{"formula": "cubic GaAg₃", "sg": "Pm-3m", "xc": "DFT (PBEsol)", "lowest optical phonon at the zone centre (negative if imaginary) [cm⁻¹]": 91.81}
{"formula": "rhombohedral NaClF₆", "sg": "R-3m", "xc": "HSE06+BSE", "binding energy of the lowest direct exciton [eV]": 2.618, "energy of the lowest bright exciton [eV]": 1.880}
{"formula": "baddeleyite-type HfO₂", "case": "lanthanum-on-hafnium substitution", "xc": "HSE06 hybrid DFT", "transition level above valence band (0/-1) [eV]": 0.74, "transition level below conduction band (0/-1) [eV]": 4.95}
{"formula": "Bi2CdRhO6", "sg": "R3", "xc": "r2SCAN meta-GGA", "states at the Fermi level [per eV per atom]": 0.17}
{"formula": "orthorhombic Bi₂Au₃Sb", "sg": "Cmcm", "xc": "r2SCAN+rVV10", "mean Bader basin volume (Au) [Å³]": 23.0, "mean Bader basin volume (Bi) [Å³]": 26.8, "mean Bader basin volume (Sb) [Å³]": 24.4}
{"formula": "orthorhombic Ni₂PdPtFe₄", "sg": "Cmmm", "xc": "r2SCAN+rVV10", "Poisson's ratio (Hill average)": 0.326, "longitudinal speed of sound in a polycrystal [km/s]": 5.344, "transverse speed of sound in a polycrystal [km/s]": 2.713, "elastic Debye temperature [K]": 390.9}
{"formula": "tetragonal SnPb₂SrO", "sg": "P4/mmm", "xc": "vdW-DF-cx", "lowest optical phonon at the zone centre (negative if imaginary) [cm⁻¹]": -54.82}
{"formula": "cubic AlZrNi₂", "sg": "Fm-3m", "xc": "vdW-DF-cx", "spin moment of Ni [μB]": 0.00}